formula	symmetry	theory	remark	result
MgBeZnSe₃	P3m1	DFT-PBEsol	-	conventional cell volume (Z = 1) 130.0 Å³
YScAs₂O₈	I-4m2	DFT (LDA)	-	unit cell volume (24 atoms) 286.1 Å³
NiPtH6	R-3	DFT-r2SCAN	-	unit cell volume (hexagonal axes, 24 atoms) 179.8 Å³
SrCaGaSbO₆	I-4	MACE-MPA-0 (machine-learned potential)	-	unit cell volume (Z = 2) 247.1 Å³
Ga₂B₂N₃As	Imm2	rev-vdW-DF2	-	volume of the unit cell (16 atoms) 189.8 Å³
NaSrIn₃P₄	P-43m	DFT-PBE	-	conventional cell volume (Z = 1) 253.9 Å³
rutile MnO₂	-	DFT-PBEsol	not the ground state	unit cell volume 55.08 Å³; number of atoms in the cell 6
BiMg₃O₅	P6₃/mmc	r2SCAN+rVV10	-	cell volume (Z = 2) 223.2 Å³
LiScAuAl	F-43m	PET-MAD-S 1.6 (machine-learned potential)	-	unit cell volume 266.4 Å³; number of formula units Z 4
IrGe₄	Ccce	DFT-r2SCAN	-	unit-cell volume 345.9 Å³; number of atoms in the cell 20
Ca₃Pa₂Si₁₀	R-3m	DFT-r2SCAN	-	cell volume (hexagonal axes) 973.3 Å³; number of atoms in the cell 45
HgCoS₂	R-3m	DFT-r2SCAN	-	cell volume V (hexagonal axes) 221.6 Å³; number of atoms in the cell 12
Sc2SiS	R-3m	DFT-HSE06	-	unit cell volume (hexagonal axes) 229.5 Å³; number of atoms in the cell 12
MoIr₆Sn	P-6m2	DFT-PBE	-	conventional cell volume (Z = 1) 121.8 Å³; volume per atom 15.22 Å³
La2MgCu4Si3	P-4m2	DFT-r2SCAN	-	cell volume V (Z = 1) 178.0 Å³
Ca4AgAu3	I4/mmm	DFT-r2SCAN	-	unit cell volume 379.8 Å³; number of formula units Z 2